Simulation summary

crystal & symmetry & system & functional & n-type Seebeck coefficient S (n = 10²⁰ cm⁻³, T = 300 K, scattering rate ∝ DOS) [μV/K] & p-type Seebeck coefficient S (10²⁰ cm⁻³, 300 K, DOS-proportional scattering) [μV/K] \\
\hline
bismuth copper telluride (BiCuTe$_{2}$) & #160 & temperature: 300, bands: hse06, doping: 20 & Boltzmann transport with scattering in proportion to the density of states (r²SCAN's bands fitted to HSE06's, with spin-orbit coupling) & 24 & 21 \\